PbSe2Te2Zn3 (space group No. 8)
functional: GGA-PBEsol
volume of the conventional unit cell: 454.4 Å³
number of formula units Z: 2